Calculated properties

Compound, Symmetry, Functional, Result
pyrochlore Ti2La2O7, -, r2SCAN+U, conventional cell volume 1137 Å³; number of formula units Z 8
monoclinic MgBa2B2S6, C2/m, r2SCAN meta-GGA, conventional cell volume 499.1 Å³; number of atoms in the cell 22
trigonal HgMgSeTe, P3m1, HSE06 hybrid DFT, conventional cell volume 249.3 Å³; number of formula units Z 2
rhombohedral LaGaO3, R-3c, r2SCANh, "conventional cell volume (hexagonal axes, Z = 6) 351.0 Å³; volume per atom 11.70 Å³"
orthorhombic Cu3PdZr4, Pmm2, r2SCAN meta-GGA, conventional cell volume 143.4 Å³; number of formula units Z 1; volume per atom 17.92 Å³
monoclinic Nb12TiSe25, Pm, r2SCAN+rVV10, conventional cell volume 1978 Å³; number of formula units Z 2
rhombohedral Al2BaSb2, R-3m, r2SCAN+rVV10, "conventional cell volume (hexagonal axes, 15 atoms) 471.9 Å³"
Pb2TiO4, Pnma, r2SCAN meta-GGA, conventional cell volume (Z = 4) 498.1 Å³
trigonal ordered GaTe0.5Se0.5, P3m1, PBE+D3(BJ), conventional cell volume (16 atoms) 434.7 Å³
rhombohedral Ga2ScYO6, R3, DFT (PBEsol), conventional cell volume (hexagonal axes) 335.9 Å³; number of atoms in the cell 30
monoclinic HfCu2Tl2Se4, C2/m, HSE06 hybrid DFT, conventional cell volume (18 atoms) 429.3 Å³; volume per atom 23.85 Å³
ZrTiO4, P2/c, r2SCAN meta-GGA, conventional cell volume 127.6 Å³; number of atoms in the cell 12